We ran r2SCAN with spin–orbit coupling on RbK3Zn2Pb2 in Pm and found that its valence spin splitting is 11 meV and its conduction spin splitting is 11 meV.
When C13H13ClN2O in P-1 is calculated with r2SCAN with spin–orbit coupling, the valence spin splitting is 0.00 meV, the valence spin splitting coefficient α is 0.00 eV Å, the conduction spin splitting is 0.00 meV and the conduction spin splitting coefficient α is 0.00 eV Å.
When C14H18Cl2N2PdS2 in P21/c is calculated with r2SCAN with spin–orbit coupling, the valence spin splitting is 0.00 meV, the valence spin splitting coefficient α is 0.00 eV Å, the conduction spin splitting is 0.00 meV and the conduction spin splitting coefficient α is 0.00 eV Å.
When Sr6PN2Cl3 in C2/m is calculated with r2SCAN with spin–orbit coupling, the valence spin splitting is 0.00 meV, the valence spin splitting coefficient α is 0.00 eV Å, the conduction spin splitting is 0.00 meV and the conduction spin splitting coefficient α is 0.00 eV Å.
When AcZnGeH in P3m1 is calculated with r2SCAN with spin–orbit coupling, the valence spin splitting is 2 meV, the valence spin splitting coefficient α is 0.13 eV Å, the conduction spin splitting is 1 meV and the conduction spin splitting coefficient α is 0.18 eV Å.
When SrSeO3 in Pnma is calculated with r2SCAN with spin–orbit coupling, the valence spin splitting is 0.00 meV, the valence spin splitting coefficient α is 0.00 eV Å, the conduction spin splitting is 0.00 meV and the conduction spin splitting coefficient α is 0.00 eV Å.
When ScSe2 in P-1 is calculated with r2SCAN with spin–orbit coupling, the valence spin splitting is 0.00 meV, the valence spin splitting coefficient α is 0.00 eV Å, the conduction spin splitting is 0.00 meV and the conduction spin splitting coefficient α is 0.00 eV Å.
When C11H8Br3HgN3O in C2/m is calculated with r2SCAN with spin–orbit coupling, the valence spin splitting is 0.00 meV, the valence spin splitting coefficient α is 0.00 eV Å, the conduction spin splitting is 0.00 meV and the conduction spin splitting coefficient α is 0.00 eV Å.
When CdSbO2I in P21/m is calculated with r2SCAN with spin–orbit coupling, the valence spin splitting is 0.00 meV, the valence spin splitting coefficient α is 0.00 eV Å, the conduction spin splitting is 0.00 meV and the conduction spin splitting coefficient α is 0.00 eV Å.
When SrZrSe3 in Pnma is calculated with r2SCAN with spin–orbit coupling, the valence spin splitting is 0.00 meV, the valence spin splitting coefficient α is 0.00 eV Å, the conduction spin splitting is 0.00 meV and the conduction spin splitting coefficient α is 0.00 eV Å.
When Cd3PtO2(BO3)2 in C2/m is calculated with r2SCAN with spin–orbit coupling, the valence spin splitting is 0.00 meV, the valence spin splitting coefficient α is 0.00 eV Å, the conduction spin splitting is 0.00 meV and the conduction spin splitting coefficient α is 0.00 eV Å.
We ran r2SCAN with spin–orbit coupling on BeAsBr in Cmcm and found that its valence spin splitting is 0.00 meV, its valence spin splitting coefficient α is 0.00 eV Å, its conduction spin splitting is 0.00 meV and its conduction spin splitting coefficient α is 0.00 eV Å.